compound, space group, system, theory, result
hexagonal LaPd5, P6/mmm, "(10-10) face, half a plane of LaPd termination above Pd", DFT-r2SCAN, work function 3.36 eV
Sr4Li3AgTe4F4, I-42m, "-3% uniaxial strain along [110], other dimensions held", DFT-HSE06, computed band gap 3.21 eV